| compound | space group | system | functional | electronic density of states near the Fermi level (within about 0.2 eV) [states/eV per atom] | strain-induced change in total energy [meV/atom] | τ<sub>shear</sub> [GPa] |
|---|---|---|---|---|---|---|
| AuAgIr<sub>2</sub>Lu<sub>4</sub>C<sub>2</sub> | I4/mmm, no. 139 | sheared by +1.12% between the [100] and [001] axes | HISS | 0.201 | 0.380 | 0.600 |